Computed values

Formula & Space group & Case & Functional & Remark & Result \\
\hline
YFeAl$_{4}$ & Pmma & - & DFT-r2SCAN & - & shear modulus μ 68.7 GPa; Young's modulus 165 GPa; Poisson ratio 0.20; ρ$_{calc}$ 4.08 g/cm³; incompressibility K 92.5 GPa; Ranganathan–Ostoja-Starzewski anisotropy index 0.37 \\
CaGeO & P4/nmm & - & DFT-PBEsol & - & lowest ω$_{opt}$(Γ) (< 0 if imaginary) -101.5 cm-1 \\
C$_{5}$H$_{4}$N$_{2}$O$_{3}$S$_{2}$ & P$\bar{1}$ & - & CAM-B3LYP & - & calculated E$_{g}$ 6.00 eV \\
CaZr$_{4}$Pd$_{5}$ & P4/mmm & - & DFT-r2SCAN & - & L* 75; a* coordinate in CIELAB color space 4; colour coordinate b* 20; C* 21 \\
La$_{3}$NSe$_{3}$ & Pnma & - & DFT-HSE06 & - & calculated minimum direct band gap 1.86 eV; calculated band gap in the presence of spin-orbit coupling 1.82 eV \\
LaAuAs & P63/mmc & (11-20) surface, 4.4 Å film & DFT-HSE06 & - & mean density of states in a window of roughly ±0.2 eV centred on E$_{F}$ 0.413 states/eV per atom \\
Hf$_{3}$NbN & Pm$\bar{3}$m & - & DFT-r2SCAN & - & mean atoms-in-molecules (AIM) basin volume for Hf 16.8 Å^3; mean atoms-in-molecules (AIM) basin volume for Nb 26.0 Å^3; mean atoms-in-molecules (AIM) basin volume for N 11.5 Å^3 \\
BiInS$_{3}$ & Pnma & substitutional Sn impurity at the Bi site & r2SCAN+rVV10 with HSE06 band edges & further charges may be stable & no-phonon line energy for electron trapping by the defect in charge state 0 1.16 eV; Franck–Condon shift for electron capture at charge 0 0.42 eV; average vibrational quantum for electron capture by a centre of charge 0 27 meV; lower bound to the Huang-Rhys S factor for electron capture at a centre in charge state 0 15.2; classical activation energy for non-radiative electron capture by a centre of charge 0 0.33 eV; PL peak position for radiative electron capture by the 0 charge state 0.74 eV \\